| compound | space group | method | volume [Å³ per atom] |
|---|---|---|---|
| WMoSe4 | R3m | LDA | 20 |
| Hf2TiPt4Sb4 | I-42m | r2SCAN | 22 |